DFT results

Calculations on CB electrons in Mg₄Se₃S in Pmn2₁, orthorhombic with HSE06+SOC yield an absolute Seebeck coefficient S(T = 300 K) at doping level N = 1e+18 cm⁻³ of -302 uV/K and an absolute Seebeck coefficient S(T = 300 K) at doping level N = 1e+20 cm⁻³ of -33 uV/K.

Calculations on Fe₄O₅ in Cmcm, orthorhombic with r2SCAN (remark: the magnetic order is undecided) yield a largest atomic magnetic moment of 3.68 μB, a magnetisation μ_0M of 0.58 T, a magnitude of the spin polarization at the Fermi level of 24 % and an energy by which FM order is favored over the best competing order of -96 meV per magnetic atom.